DFT results

When MgPb4SnSe6 [No. 10] is calculated with GGA-PBE, the unit-cell volume is 338.2 Å³ and the number of atoms in the cell is 12.
We ran GGA-PBEsol on AuCaBi [No. 216] and found that its unit cell volume is 320.9 Å³ and its number of atoms in the cell is 12.
When Cu2AlBSe4 [No. 82] is calculated with r²SCAN, the unit cell volume is 307.2 Å³ and the number of formula units Z is 2.
We ran r²SCAN+rVV10 on AlAsSiS [No. 156] and found that its volume of the unit cell is 90.24 Å³, its number of atoms in the cell is 4 and its volume per atom is 22.56 Å³.